{"formula": "monoclinic BiBO3", "sg": "P21/c, #14", "xc": "GW (G0W0 from r²SCAN)", "computed electronic band gap [eV]": 5.1}
{"formula": "hexagonal Pr4NS3Cl3", "sg": "P63mc, #186", "xc": "DFT (r2SCAN)", "remark": "4f levels left out", "computed electronic band gap [eV]": 3.4}
{"formula": "cubic Zr6CoBr15", "sg": "Im-3m, #229", "xc": "hybrid DFT (HSE06)", "computed electronic band gap [eV]": 1.7}
{"formula": "tetragonal SnInAu2Li4", "sg": "I-42d, #122", "xc": "DFT (r2SCAN)", "computed electronic band gap [eV]": 0.0}
{"formula": "monoclinic Pt6Ni5", "sg": "P2/m, #10", "xc": "hybrid DFT (HSE06)", "computed electronic band gap [eV]": 0.0}
{"formula": "tetragonal Ga3Pt4Ba2Si", "sg": "P-4m2, #115", "xc": "DFT (r2SCAN)", "computed electronic band gap [eV]": 0.0}
{"formula": "cubic AlAcO3", "sg": "Pm-3m, #221", "xc": "hybrid DFT (HSE06)", "computed electronic band gap [eV]": 5.6}
{"formula": "C4H8Cl2O2Sn", "sg": "P21/c", "xc": "hybrid DFT (HSE06)", "computed electronic band gap [eV]": 6.3}
{"formula": "rhombohedral HgCd4Se2Te3", "sg": "R3m, #160", "case": "pressure: 1 GPa", "xc": "DFT (r2SCAN)", "computed electronic band gap [eV]": 0.4}
{"formula": "YCu3V4O12", "sg": "C2/m", "xc": "hybrid DFT (HSE06)", "computed electronic band gap [eV]": 0.5}
{"formula": "cubic WV6Ge", "sg": "Pm-3, #200", "xc": "DFT (LDA)", "computed electronic band gap [eV]": 0.0}
{"formula": "marcasite-type OsTe2", "xc": "hybrid DFT (HSE06)", "computed electronic band gap [eV]": 1.1}
{"formula": "BiScSe3", "sg": "P21/m", "xc": "hybrid DFT (HSE06)", "computed electronic band gap [eV]": 1.5}
{"formula": "orthorhombic ZnNi2Y", "sg": "Pmma, #51", "xc": "PBEsol+SOC", "computed electronic band gap [eV]": 0.0}
{"formula": "monoclinic Ge6Se5Te", "sg": "C2/m, #12", "xc": "TM", "remark": "doubtful: the gap is so narrow that the bands may be crossed or inverted", "computed electronic band gap [eV]": 0.1}
{"formula": "rhombohedral Al4NP3", "sg": "R3m, #160", "case": "(11-20) surface, slab thickness = 5.5 Å", "xc": "hybrid DFT (HSE06)", "computed electronic band gap [eV]": 1.3}